First-principles data

When Hg3CrO6 (space group R3m) is calculated with r2SCAN+rVV10, the unit cell volume (hexagonal axes, Z = 3) is 453.9 Å³ and the volume per atom is 15.13 Å³. When Sr₂ScSbO₆ (space group Fm-3m) is calculated with PBEsol, the volume of the conventional unit cell (40 atoms) is 521.0 Å³. We ran r2SCAN on Ba2Rh3 (space group Fdd2) and found that its unit cell volume is 978.4 Å³ and its number of formula units Z is 8. When Zn₃S₂Se (space group P3m1) is calculated with PBEsol, the unit cell volume (Z = 2) is 242.4 Å³. When MgGeN2 (space group R-3m) is calculated with PBEsol, the unit cell volume (hexagonal axes, Z = 3) is 113.4 Å³. We ran PBEsol on La5Sn2O12 (space group C2/m) and found that its cell volume V (38 atoms) is 591.8 Å³. We ran r2SCAN on Pt₅Sn₂ (space group P4/mmm) and found that its conventional cell volume (Z = 1) is 122.9 Å³. When W₂Co (space group I4/mcm) is calculated with r2SCAN, the unit-cell volume (12 atoms) is 167.5 Å³. When HfNb₃PdIn (space group P1) is calculated with HSE06, the unit cell volume (12 atoms) is 220.0 Å³. We ran PBEsol on Tl4CdHgSi2Se8 (space group P-42m) and found that its volume of the unit cell is 418.5 Å³, its number of atoms in the cell is 16 and its volume per atom is 26.15 Å³. We ran LDA on Sr₂TiMnO₆ (space group Fm-3m) and found that its unit-cell volume is 437.6 Å³ and its number of atoms in the cell is 40. We ran SCAN on TiSiO4 (space group F-43m) and found that its unit cell volume (24 atoms) is 490.3 Å³. When MgCdHg2Te4 (space group P3m1) is calculated with HSE06, the volume of the conventional unit cell is 559.7 Å³, the number of atoms in the cell is 16 and the volume per atom is 34.98 Å³. When Cs₂KAsF₆ (space group Fm-3m) is calculated with PBEsol+D3(BJ), the unit-cell volume is 753.2 Å³, the number of formula units Z is 4 and the volume per atom is 18.83 Å³. We ran OFR2 on ordered Ge₀.₂₅Si₀.₇₅ (space group P-4m2) and found that its unit cell volume is 82.11 Å³ and its number of atoms in the cell is 4. When low cristobalite (silica) is calculated with r2SCAN, the conventional cell volume (12 atoms) is 172.1 Å³.